cubic BaSnO3 (Pm-3m) / the Wannier-Mott model (on r2SCAN's masses and permittivity) (remark: by the Wannier-Mott model) / computed binding energy of the exciton associated with the optical gap: 0.11 eV